First-principles data

MgScTiCSn (Pmmm), uniaxial [010] strain of +0.75% | HSE06 | N(E) within ~0.2 eV of E_F: 0.391 states/eV per atom | energy relative to the unstrained structure: 0.529 meV atom⁻¹ | longitudinal stress in uniaxial tension (+) or compression (−): 1.363 GPa